| Formula | Symmetry | Functional | Result |
|---|---|---|---|
| VSn2PtS8 | Cm | r2SCAN+D3(BJ) | unit cell volume (24 atoms) 504.5 Å³; volume per atom 21.02 Å³ |
| La3In2Si | P-3m1, no. 164 | HSE06 | unit cell volume (6 atoms) 172.5 Å³; volume per atom 28.76 Å³ |